Calculated properties

According to r2SCAN meta-GGA, Ac3Pt4Ga4 (space group Immm) has a net moment of 0.00 μB/formula unit.
According to r2SCAN meta-GGA, ScTi3N4 (space group Cmmm) has a magnetic moment of 0.00 μB per formula unit.
At the HSE06 hybrid DFT level, MgCu2ZnO4 (space group C2) (remark: doubtful; another spin order may be lower) shows a magnetic moment of 2.00 μB/formula unit.
At the HSE06 hybrid DFT level, Ba2ThZrO6 (space group Fm-3m, cubic) shows a net moment of 0.00 μB/formula unit.
According to GGA-PBEsol, CsAcMgTe3 (space group Cmcm, orthorhombic) has a net magnetic moment of 0.00 μB per formula unit.
At the GGA-PBE level, Lu2FeB4 (space group Ibam, orthorhombic) (remark: another spin order may be lower) shows a total magnetization per formula unit of 1.73 μB.
According to DFT-LDA, Ti2Au3 (space group C2/m) (remark: another spin order may be lower) has a net magnetic moment of 0.82 μB per formula unit.
At the GGA-PBEsol level, CuSe2 (space group R-3m) shows a net moment of 0.00 μB/formula unit.